DFT results

## rhombohedral MgSe (magnesium selenide) [R3m, rhombohedral]
DFT-r2SCAN results
cell volume V (hexagonal axes): 471.3 Å³
number of formula units Z: 9

## C6Br4F8N2O6 [P-1]
rVV10 results
cell volume V: 411.8 Å³
number of formula units Z: 1

## NbAu [P4/mmm]
AM05 results
cell volume V (Z = 1): 33.65 Å³

## tetragonal AuRhZr [I4mm, tetragonal]
DFT-r2SCAN results
cell volume V: 105.5 Å³
number of atoms in the cell: 6